VCu$_2$RbTe$_4$ in Ama2, #40, temperature: 300, bands: hse06, carriers: electrons, doping: 19
functional: AMSET without the carriers' screening of phonons (r2SCAN's bands fitted to HSE06's, with spin-orbit coupling)
AMSET thermopower at n = 10¹⁹ cm⁻³ and T = 300 K: -402 μV/K
maximum n-type power factor at 300 K (AMSET): 2.7 μW/(cm K²)
peak n-type thermoelectric power factor S²σ at 300 K along the most favorable axis, from AMSET: 4.8 μW/(cm K²)
n-type power factor anisotropy at 300 K (AMSET, best-axis peak over worst-axis value at the same doping): 3.8
maximum n-type thermoelectric figure of merit at 300 K for an assumed κ$_L$: 0.08